Lu2Si2O7 [C2/m] / DFT-PBEsol / conventional cell volume: 276.4 Å³ / number of atoms in the cell: 22